compound  symmetry  functional  conventional cell volume [Å³]  number of formula units Z
GdCo2Si2  I4/mmm  DFT-PBE  148.8  2